Simulation summary

crystal  symmetry  theory  magnetization M [μB/atom]
orthorhombic Li2B2S5  Cmcm, no. 63  r²SCAN+rVV10  0.00